Compound & Space group & Functional & E$_{form}$ [eV/atom] \\
\hline
Sr24Sb8(BTeO2)(BO3)7 & Amm2 & r²SCANh & -2.5 \\
LiTmSiO4 & Pnma & r2SCAN & -3.3 \\